Simulation summary

Task: estimate the r²SCAN result for BaCuTe2O7 [Ama2].
Answer: gravimetric heat capacity at constant volume (298 K) 0.374 J g⁻¹ K⁻¹

Task: estimate the r²SCAN+rVV10 result for γ-GeSe [P63mc] (at 600 K).
Answer: lattice thermal conductivity 2.6 W m⁻¹ K⁻¹, lattice thermal conductivity κl in the absence of isotopic disorder 2.6 W m⁻¹ K⁻¹, lattice thermal conductivity at a grain size of 100 nm 2.1 W m⁻¹ K⁻¹, lattice heat diffusivity 1.5 mm²/s, CV 1.73 MJ/(m³ K) and Cv-weighted anharmonic phonon linewidth as % of frequency 3.4

Q: What does HSE06+SOC give for free holes in ZnGeF6 [R-3] (remark: The holes are so heavy that they may hop rather than move in bands, which the calculation assumes)?
A: The Seebeck coefficient at 300 K and a carrier concentration of 1e+18 cm⁻³ is 847 μV K⁻¹, the Seebeck coefficient at 300 K and a carrier concentration of 1e+19 cm⁻³ is 649 μV K⁻¹, the Seebeck coefficient at 300 K and a carrier concentration of 1e+20 cm⁻³ is 451 μV K⁻¹ and the Seebeck coefficient at 300 K and a carrier concentration of 1e+21 cm⁻³ is 257 μV K⁻¹.

Task: estimate the HSE06 result for ScAlCO [R-3m].
Answer: calculated smallest direct gap 2.44 eV, ρ_calc 3.59 g/cm^3 and decomposition energy ΔEd (compound minus competing phases) 12 meV atom⁻¹